CsLi2P in R-3m / PBEsol+D3(BJ) / calculated band gap E$_g$ 0.69 eV
scandium gallium oxide Sc$_3$GaO$_6$ in R-3 / HSE06 / optical permittivity ε$_{opt}$ 3.88 / refraction index 1.97 / birefringence δ 0.015 / sub-gap reflectivity R 0.107 / electronic contribution to the polarizability 13.3 Å³ per formula unit
CdRh2O4 in Fd-3m / PBEsol, with HSE06's band energies / share of electron resistivity from LA and TA phonon scattering (nearest 5%) 5 % / electron momentum relaxation time 42 fs / μ$_n$ from full matrix elements, maximum over axes 110 cm²/Vs / magnitude of the Seebeck coefficient at an electron concentration of 10¹⁸ cm⁻³ in that model 530 μV K⁻¹ / HSE06 electron DOS effective mass 1.97 m_0 / weighted electron mobility μ(m*$_{DOS}$/m$_e$)^(3/2) 310 cm²/Vs
intermetallic Rh$_2$PdAl$_3$ in P4/mmm / r2SCAN / per-atom electron population of the occupied Rh(4d) states 8.5 / occupied Rh 4d band centre relative to E$_F$ -3.43 eV / per-atom electron population of the occupied Pd(4d) states 9.4 / occupied Pd 4d band centre relative to E$_F$ -4.20 eV / per-atom electron population of the occupied Al(3p) states 2.1 / occupied Al 3p band centre relative to E$_F$ -4.64 eV